[r²SCAN] B19 TiPd in No. 51 (remark: without LO-TO splitting): highest phonon wavenumber at q = 0 (without LO–TO splitting) = 224 cm-1
[r²SCAN+U] CaBi₂FeO₆ in No. 146 (remark: without LO-TO splitting): highest phonon wavenumber at q = 0 (without LO–TO splitting) = 558 cm-1